First-principles data

V(PO4)F (vanadium fluorophosphate) (P-1) by r2SCAN+U -> E_hull 86 meV per atom, calculated density 3.56 g/cm^3
In2O3 (R3m) by DFT (r2SCAN) -> E_hull 109 meV per atom, energy of cohesion 4.41 eV atom⁻¹, calculated density 6.87 g/cm^3; vs experiment: In2O3 (bixbyite, Ia-3): density = 7.12 g/cm³ (theoretical density from X-ray cell); In2O3 (cubic, Ia-3): cohesive energy = 2152 kJ/mol (atomization energy at 0 K)